formula; theory; remark; εs
melt-quenched amorphous Si36.2Y4O22.1N37.6; r²SCAN; a learned potential made the glass; 7.755
amorphous Sb11Ge10Se67Te12; r²SCAN; a learned potential made the glass; 14.0
melt-quenched amorphous Si23.6La9.2Al2.5O64.7; r²SCAN; a learned potential made the glass; 8.505
amorphous Ta53Hf25Al22 oxide; r²SCAN; a learned potential made the glass; 14.4
amorphous Si54Y26Mg20 oxide; r²SCAN; a learned potential made the glass; 8.216
melt-quenched amorphous Hf24.4Ba6.6La5.5O63.6; r²SCAN; a learned potential made the glass; 17.972
melt-quenched amorphous Hf21.6Al16.3O50.9N11.2; r²SCAN; a learned potential made the glass; 15.863
melt-quenched amorphous Hf18Ti15.3O66.7; r²SCAN; a learned potential made the glass; 22.467
melt-quenched amorphous La22.4Al17.6O60; r²SCAN; a learned potential made the glass; 18.404
amorphous Si82La12Al6 oxynitride with 48% N; r²SCAN; a learned potential made the glass; 9.119
amorphous Si74K26 oxide; r²SCAN; a learned potential made the glass; 5.202
melt-quenched amorphous germanium-antimony-tellurium-selenium (28 at.% Ge, 16 at.% Sb, 29 at.% Te and 27 at.% Se); r²SCAN; a learned potential made the glass; 24.285